Within r2SCAN, Y2GaSn [P21/m] is found to have a modulus of rigidity of 48.9 GPa, a tensile modulus of 120 GPa, a Poisson ratio of 0.22, a crystal density of 5.92 g cm⁻³, a B of 72.2 GPa and an AU of 0.44.
Within r²SCAN+rVV10, Br9In7 [Pa-3, no. 205] is found to have a modulus of rigidity of 9.3 GPa, a tensile modulus of 23.9 GPa, a Poisson ratio of 0.28, a crystal density of 5.11 g cm⁻³, a B of 18.1 GPa and an AU of 0.08.